Calculated properties

r²SCAN predicts that β-Cu2P2O7 (remark: has imaginary modes; without LO-TO splitting) has an ω_max(Γ) of 1132 cm^-1. r²SCAN gives Hf2Pt2TlSb in I-42d (remark: without LO-TO splitting) an ω_max(Γ) of 190 cm^-1. r²SCAN predicts that RuCoPbO6 in P312 (remark: without LO-TO splitting) has an ω_max(Γ) of 634 cm^-1. PBEsol gives La3ZnIn2 in P4/mmm (+2.25% biaxial strain parallel to (001), zero out-of-plane strain) (remark: without LO-TO splitting) an ω_max(Γ) of 109 cm^-1.